First-principles data

Task: estimate the HSE06 result for YAtCl₂ (#12).
Answer: calculated band gap Eg 3.85 eV

Q: What does r2SCAN+rVV10 with HSE06 band edges give for cubic Si(110) covered by cubic BaF₂(111), lattice match 2?
A: The VBO (film relative to the substrate) is -5.84 eV and the CBO (film relative to the substrate) is 1.88 eV.

Q: What does HSE06 give for SnPo (R3m)?
A: The calculated minimum direct energy gap is 0.22 eV.

Q: What does r2SCAN give for LaYPd₄Sn₂ (#187)?
A: The (ρλ)_max (worst transport axis) is 22.8 ×10⁻¹⁶ Ω m².

Task: estimate the r2SCAN result for V6FeRu (Cmmm).
Answer: unscreened Drude ħω_p 4.90 eV, unscreened plasma energy (minimum over polarisation directions) 4.77 eV, lowest plasmon excitation energy 10.69 eV, localised surface plasmon Q factor (−ε1/ε2) for 633 nm light 0.16, fraction of incident sunlight absorbed by an opaque specimen 34 % and T_vis of a 10 nm film 14 %

Q: What does r2SCAN+U give for NiMnTaO₆ (#102)?
A: The magnetization M is 0.44 μB/atom.

Task: estimate the r2SCAN result for Y₂MgRh₅Ge₂ (#127).
Answer: ΔEf -0.81 eV per atom

Q: What does HSE06 give for BaCo2O4 (Cmc21)?
A: The calculated band gap Eg is 2.82 eV.

Task: estimate the BEEF-vdW result for C₄Nb₅Mo₃ (#8).
Answer: calculated band gap Eg 0.00 eV

Task: estimate the PBEsol result for a hafnium-on-yttrium substitution in Y₂Au₃Ga₄Al (#21) (1-in-6 replacement).
Answer: near-Fermi-level density of states (DOS, window half-width ≈ 0.4 eV) 0.358 states/eV per atom

Q: What does r2SCAN give for Y₂Pt₄InAl (#164)?
A: The electric field gradient Vzz at Y is -4.02 ×10²¹ V/m², the asymmetry parameter of the electric field gradient at Y is 0.00, the electric field gradient Vzz at In is 13.6 ×10²¹ V/m², the asymmetry parameter of the electric field gradient at In is 0.00, the magnitude of e²qQ/h at the In site is 254 MHz and the max. NQR freq. (In) is 42.3 MHz.

Task: estimate the HSE06 + SOC result for holes in Cu2MgSiTe4 (I-42m).
Answer: absolute Seebeck coefficient S(T = 600 K) at doping level N = 1e+18 cm⁻³ 549 μV K⁻¹, absolute Seebeck coefficient S(T = 600 K) at doping level N = 1e+19 cm⁻³ 352 μV K⁻¹, absolute Seebeck coefficient S(T = 600 K) at doping level N = 1e+20 cm⁻³ 173 μV K⁻¹ and absolute Seebeck coefficient S(T = 600 K) at doping level N = 1e+21 cm⁻³ 66 μV K⁻¹

Task: estimate the r2SCAN result for Y2PtSi (P21/m).
Answer: DOS(EF) (with SOC) 0.27 per eV per atom and E_coh with spin-orbit coupling 5.61 eV per atom

Q: What does r2SCAN give for SrPbAc₂O₆ (#146)?
A: The average electron effective mass is 0.58 m_e.

Q: What does HSE06 give for the (10-1) Ba₂SrCaSe₄ surface (#10) (outermost layer BaCaSe₂, subsurface Se, from the bulk band edges)?
A: The surface ionisation energy is 5.09 eV.

Q: What does r2SCAN give for Ca₂Al₃Si₄ (#36)?
A: The ε′(633 nm) is -5.8 and the imaginary permittivity ε″ at 633 nm is 33.